HSE06 gives tetragonal Cu1 P1 Se2 Tl2 [I-4m2] a cell volume of 315.9 Å³ and a number of formula units Z of 2. PET-OMAD-S (machine-learned potential) gives rhombohedral Mg1 Pb2 S4 Sn1 [R-3m] a cell volume (hexagonal axes, Z = 3) of 553.1 Å³.